DFT results

Formula & Space group & Functional & Volume V after geometry optimisation with a machine-learned force field [Å³/atom] & MLIP formation energy (MLIP-relaxed structures) [eV per atom] & ML-potential decomposition energy (negative if stable, all structures relaxed with the same potential) [meV atom⁻¹] \\
\hline
W3Te4 & R-3 & the learned potential PET-MAD, at its own relaxed structure and not DFT's & 26.34 & -0.100 & 9 \\